DFT results

- zinc(II) selenide, under 0.5 GPa: PBEsol mean phonon thermal conductivity κ_ph at a temperature of 300 K 20.34 W m-1 K-1, Tr(κ_L)/3 at 300 K with zero isotopic mass variance 21.40 W m-1 K-1 [experimental value: ZnSe (F-43m) at ambient pressure: thermal conductivity 18 W/(m K) (polycrystal, CVD)]
- BN [F-43m], -2% biaxial strain in the (110) plane: PET-MAD-S 1.6 (machine-learned potential) mean phonon thermal conductivity κ_ph at a temperature of 300 K 979.0 W m-1 K-1, Tr(κ_L)/3 at 300 K with zero isotopic mass variance 1911 W m-1 K-1 [experimental value: unstrained BN (cubic, F-43m): thermal conductivity 760 W/(m K) (300 K)]